First-principles data

KAg2SbTe4 (space group I-42m) by PET-OMAD-S (machine-learned potential) (remark: doubtful: it relaxed to a cell whose proportions differ from the given one's by over 8%) -> volume of the conventional unit cell (16 atoms) 541.0 Å³
GaAl₅SbAs₅ (space group Pmm2) by GFN1-xTB (tight binding) -> volume of the conventional unit cell 272.4 Å³, number of formula units Z 1
SnO2 (space group P63/mmc) by DFT-r2SCAN -> unit cell volume (12 atoms) 345.5 Å³
hafnium niobium germanide (Hf₂Nb₂Ge₃) (space group R3̄m) by DFT-r2SCAN -> cell volume V (hexagonal axes) 409.3 Å³, number of atoms in the cell 21, volume per atom 19.49 Å³
Cd₂Pb₃Se₂Te₃ (space group Cm) by DFT-r2SCAN -> cell volume V (20 atoms) 736.0 Å³
ZrGe (space group P63/mmc) by DFT-PBEsol -> unit cell volume 83.07 Å³, number of formula units Z 2
thallium nickel manganese oxide (Tl₂NiMnO₆) (space group R3) by r2SCAN+U -> unit cell volume (hexagonal axes, Z = 3) 353.4 Å³
hexagonal close-packed Ar by rVV10 -> conventional cell volume 67.31 Å³, number of atoms in the cell 2
cesium calcium zinc bromide (Cs₂CaZnBr₆) (space group Fm3̄m) by DFT-PBE -> unit-cell volume (40 atoms) 1377 Å³
cobalt fluoride (CoF₄) (space group I4/m) by r2SCAN+U -> volume of the unit cell 503.2 Å³, number of formula units Z 8
Y-Au-Ga-Al compound Y₂Au₃Ga₄Al (space group P4̄m2) by DFT-r2SCAN -> unit-cell volume (10 atoms) 191.9 Å³
NaCaB₄C₄ (space group I422) by DFT-r2SCAN -> unit cell volume (20 atoms) 211.0 Å³
Cs₄PbGe₃Sb₄ (space group Cm) by DFT-PBEsol -> cell volume (Z = 2) 882.5 Å³
LaYFe2Rh2GeSi3 (space group P4mm) by DFT-r2SCAN -> unit cell volume (Z = 1) 169.8 Å³
Ba-Y-Au compound BaYAu (space group P4/nmm) by DFT-r2SCAN -> unit-cell volume 203.0 Å³, number of atoms in the cell 6
Sr2WO4S (space group P21/c) by DFT-r2SCAN -> cell volume (Z = 4) 617.0 Å³